Computed values

We ran PBE+U on V3CuP4O16 (Pm) and found that its conventional cell volume (24 atoms) is 292.6 Å³.

We ran r²SCAN+rVV10 on AgCdAlTe3 (C222_1) and found that its conventional cell volume is 758.4 Å³, its number of formula units Z is 4 and its volume per atom is 31.60 Å³.

When KHgFe2I8 (P-1) is calculated with r²SCAN+U+rVV10, the conventional cell volume (Z = 1) is 465.5 Å³.

When SnSb2Te (R3m) is calculated with r²SCAN+rVV10, the conventional cell volume (hexagonal axes, 12 atoms) is 382.3 Å³.

When CsCeAgS3 (Cmcm) is calculated with r²SCAN+rVV10, the conventional cell volume is 658.8 Å³ and the number of formula units Z is 4.

When NiFe (P4mm) is calculated with LDA, the conventional cell volume (8 atoms) is 82.36 Å³.

When strontium hydride bromide (P4/nmm) is calculated with r²SCAN+rVV10, the conventional cell volume is 128.0 Å³ and the number of formula units Z is 2.

When PdGaO2 (R-3m) is calculated with r2SCAN, the conventional cell volume (hexagonal axes) is 135.4 Å³ and the number of formula units Z is 3.

We ran r2SCAN on Al4O2(BO4)(BO3) (Cmc2_1) and found that its conventional cell volume (60 atoms) is 596.4 Å³ and its volume per atom is 9.940 Å³.

We ran r2SCAN on Au2TiAl (Fm-3m) and found that its conventional cell volume (16 atoms) is 263.5 Å³.

We ran SCAN on LuPaO4 (C2/m) and found that its conventional cell volume (24 atoms) is 300.2 Å³.

When Fe9Sn (R-3m) is calculated with r2SCAN, the conventional cell volume (hexagonal axes, 30 atoms) is 398.7 Å³ and the volume per atom is 13.29 Å³.